Calculations on KBa₂InTe₄ in I4̄2m with DFT (PBE) yield a net magnetic moment μ of 0.00 μB/atom. Calculations on ErAl3(BO3)4 in R32 with r2SCAN0 yield a D_calc of 4.57 g/cc and a signed distance to the hull of all other phases (positive above) of -5 meV per atom. With r2SCAN+rVV10, we obtain for a (011̄5)-oriented surface of Ba₂MgB₆O₁₂ in R3̄ a surface ionization energy of 5.92 eV. Calculations on LiCuZnSi in F4̄3m with DFT (PBE) yield a volume per atom of 13.1 Å3/atom. With SCAN, we obtain for AuAg₂Sn in P3m1 (remark: doubtful) a mean Fermi speed of 12.02 10⁵ m/s. Calculations on a neutral Cd vacancy defect (site 2 of 2) in CdZn₃O₄ in P3m1 (calculated in a cell of 48 atoms) with DFT (r2SCAN) (remark: doubtful: the moment doesn't fit the electron count, so bands are partly filled on this k-mesh) yield a net spin magnetization integrated over the cell of 1.75 Bohr magnetons and a max. atomic spin moment m_s of 0.425 Bohr magnetons. Calculations on LaAuSn in P6₃mc with DFT (r2SCAN) yield a D_calc of 9.10 g/cc, a signed distance to the hull of all other phases (positive above) of 15 meV per atom, an E_coh of 4.48 eV/atom and a DOS at the Fermi level of 0.07 per eV per atom. Calculations on a sheet of ε-InSe in P-6m2 (2 layers) with PBE+D3(BJ) yield a cleavage energy of 0.31 J/m2.